First-principles data

1. orthorhombic RhSnPb [Cmce], 1:1 superlattice: MACE-MPA-0 (machine-learned potential) ΔEf -0.24 eV/atom
2. monoclinic Na₂SrMg(PO₄)₂ [C2/c], valence-band holes: r2SCAN with spin–orbit coupling (remark: The holes are so heavy that they may hop rather than move in bands, which the calculation assumes) Seebeck coefficient S at T = 600 K and doping concentration 1e+18 cm⁻³ 828 μV K⁻¹, Seebeck coefficient S at T = 600 K and doping concentration 1e+19 cm⁻³ 629 μV K⁻¹, Seebeck coefficient S at T = 600 K and doping concentration 1e+20 cm⁻³ 431 μV K⁻¹, Seebeck coefficient S at T = 600 K and doping concentration 1e+21 cm⁻³ 235 μV K⁻¹
3. CoTi4S8 [C2/m], Co and Ti on each other's sites, charge: 0: DFT (r2SCAN) energy cost of swapping two nearby atoms 1.05 eV
4. TaNb5Rh2 [P-4m2]: DFT (r2SCAN) elastic modulus c11 417 GPa, elastic modulus c12 121 GPa, elastic modulus c13 116 GPa, elastic modulus c33 420 GPa, elastic modulus c44 73.6 GPa, elastic modulus c66 74.6 GPa
5. orthorhombic CoMoTeO₆ [P2₁2₁2], (001) surface, top layer 2 O, then Mo: r2SCAN+U+rVV10 E_cleav 35.1 meV/Å^2, direction-averaged surface stress (tensile positive) 0.1 N/m
6. Sc13Hf2 [P-1]: DFT (r2SCAN) Hf-projected spin moment magnitude from a calculation with spin-orbit coupling 0.13 μ_B
7. hexagonal LaAuIn [P-62m]: DFT (r2SCAN) hyperbolic bandwidth 0.00 eV, mean imaginary part of the interband dielectric function from 800 to 2500 nm 37
8. PdAg5 [Immm]: DFT (r2SCAN) imaginary part of the interband dielectric function at 0.5 eV 27, imaginary part of the interband dielectric function at 0.75 eV 18, imaginary part of the interband dielectric function at 1 eV 6.9, imaginary part of the interband dielectric function at 1.25 eV 4.4, imaginary part of the interband dielectric function at 1.5 eV 4.7, imaginary part of the interband dielectric function at 2 eV 7.7